Within optB88-vdW, neutral Al at an interstitial site (Al<sub>i</sub>) in HfPdSi [Pnma] (24-atom simulation cell, with respect to the elemental phases) (remark: doubtful: it includes the strain energy of another functional's geometry) is found to have an E<sub>f</sub> of 5.15 eV.